DFT results

Crystal & Symmetry & Method & Energy of formation [eV per atom] & lab value \\
\hline
potassium gallium neptunium oxide K$_{2}$GaNp$_{3}$O$_{12}$ & C2/m, no. 12 & r2SCAN & -2.6 & - \\
KAl$_{3}$(SO$_{4}$)$_{2}$(OH)$_{6}$ & R$\bar{3}$m, no. 166 & MS2 & -1.9 & formation enthalpy -5169.8 kJ/mol (alunite, 298 K, synthetic, almost stoichiometric) \\
intermetallic Nd$_{2}$Ru$_{3}$Pd & R$\bar{3}$m, no. 166 & r2SCAN & -0.3 & - \\
cadmium mercury zinc sulfide Cd$_{2}$Hg$_{2}$ZnS$_{5}$ & R3m, no. 160 & r²SCAN+rVV10 & -0.6 & - \\